TaVO4 [Cmmm] by PBE -> volume of the unit cell (12 atoms) 135.4 Å³
In2GaAlSb2As2 [Cm] by PBE -> conventional cell volume 476.9 Å³, number of formula units Z 2
Sr$_3$BaH$_4$N$_4$ [Imm2, no. 44] by LDA -> cell volume 356.6 Å³, number of formula units Z 2
TiPbS$_3$ [Pm$\bar{3}$m, no. 221] by LDA -> cell volume (5 atoms) 101.5 Å³
AuPbSb [F-43m] by r²SCAN -> unit cell volume (12 atoms) 329.5 Å³
TaV$_2$TiO$_8$ [Pm, no. 6] by PBE -> unit cell volume 131.1 Å³, number of formula units Z 1
Ag$_3$Pd$_2$Lu$_4$La$_2$ [I4/mmm, no. 139] by r²SCAN -> unit cell volume 518.8 Å³, number of formula units Z 2, volume per atom 23.58 Å³
InRuF$_6$ [R$\bar{3}$m, no. 166] by HSE06 (remark: not the ground state) -> conventional cell volume (hexagonal axes, Z = 3) 417.1 Å³
AlTaO4 [Cmmm] by MACE-MPA-0 (machine-learned potential) -> unit cell volume (12 atoms) 127.4 Å³
CoTlLi$_2$O$_4$ [I$\bar{4}$2m, no. 121] by r²SCAN+U -> cell volume V (Z = 2) 188.0 Å³
monoclinic manganese(II) tungstate [C2/c, #15] by r²SCAN+U+rVV10 -> unit cell volume (24 atoms) 274.1 Å³, volume per atom 11.42 Å³
Pt$_3$CoFe$_2$ [P2/m, no. 10] by PBEsol -> cell volume 79.62 Å³, number of formula units Z 1
rock-salt HfN by revTPSS -> volume of the unit cell (Z = 4) 91.80 Å³, volume per atom 11.48 Å³
rock-salt SnSe [Fm$\bar{3}$m, no. 225] by r²SCAN -> cell volume 217.0 Å³, number of atoms in the cell 8, volume per atom 27.13 Å³
Sn$_2$SO$_3$ [R$\bar{3}$m, no. 166] by PBEsol -> volume of the unit cell (hexagonal axes) 592.4 Å³, number of atoms in the cell 36
Al$_3$Ti [Pmmm, no. 47] by r²SCAN -> unit cell volume 64.10 Å³, number of formula units Z 1, volume per atom 16.02 Å³
AuHf$_2$ [I4/mmm, no. 139] by HSE06 -> cell volume V (6 atoms) 123.1 Å³, volume per atom 20.52 Å³
TaHfCSb [P$\bar{6}$m2, no. 187] by HSE03+SOC -> conventional cell volume (Z = 2) 131.1 Å³
monoclinic CsH$_2$PO$_4$ [P2$_1$/m, no. 11] by LAK -> volume of the unit cell 228.8 Å³, number of formula units Z 2
Y3Pt4 [R-3] by PBEsol -> unit-cell volume (hexagonal axes, 42 atoms) 836.6 Å³
Sc5AgSe4S4 [Imm2] by r²SCAN -> unit-cell volume (Z = 2) 660.7 Å³, volume per atom 23.60 Å³
NbMo3Se7Te [P3m1] by r²SCAN+D3(BJ) -> volume of the unit cell 255.6 Å³, number of formula units Z 1
Sn$_3$HfS$_8$ [P6$_3$mc, no. 186] by HSE06+D3 -> volume of the conventional unit cell 524.2 Å³, number of atoms in the cell 24
LaCuS3 [R-3c] by LDA -> cell volume V (hexagonal axes) 551.1 Å³, number of formula units Z 6, volume per atom 18.37 Å³